Calculated properties

Formula  Space group  Theory  Result
tetragonal strontium aluminum niobate (Sr2AlNbO6)  I4/m  DFT (PBEsol)  unit cell volume 234.0 Å³; number of atoms in the cell 20; volume per atom 11.70 Å³
trigonal ScAlPAs  P3m1  DFT (PBEsol)  volume of the unit cell (Z = 2) 192.6 Å³
Ruddlesden-Popper Ba2SnO4  I4/mmm  MACE-MPA-0 (machine-learned potential)  unit cell volume 238.2 Å³; number of formula units Z 2
tetragonal SrPt2ZnGa  I-4m2  optPBE-vdW  cell volume V 206.7 Å³; number of formula units Z 2
tetragonal LaScAlN3  I4mm  DFT (PBE)  cell volume 161.6 Å³; number of formula units Z 2
orthorhombic Lu2BeO4  Fddd  r2SCAN meta-GGA  unit cell volume (56 atoms) 651.3 Å³
orthorhombic gallium orthovanadate (GaVO4)  Cmcm  PET-OMAD-S (machine-learned potential)  unit cell volume 276.0 Å³; number of formula units Z 4; volume per atom 11.50 Å³
monoclinic Au3Ag2Zn2  C2/m  MACE-MPA-0 (machine-learned potential)  cell volume V (Z = 2) 239.7 Å³
karrooite (MgTi2O5)  Cmcm  vdW-DF2  unit cell volume 385.6 Å³; number of atoms in the cell 32; volume per atom 12.05 Å³
tetragonal SrGa4  I4/mmm  HSE06 hybrid DFT  unit-cell volume (10 atoms) 214.1 Å³
rhombohedral Mo3W3Si2  R32  HSE06 hybrid DFT  unit cell volume (hexagonal axes) 348.9 Å³; number of atoms in the cell 24
cubic molybdenum monocarbide (MoC)  F-43m  SevenNet-l3i5 (machine-learned potential)  unit cell volume 103.7 Å³; number of atoms in the cell 8